Computed values

Within r²SCAN+rVV10, the Zn(0001)/ML PtSe2 junction is found to have an unrelaxed W_sep of 0.572 J/m2, a vertical separation dz at the interface of 2.93 angstrom, a WF of the contact of 4.28 eV and a sheet-induced vacuum level shift of 0.405 eV.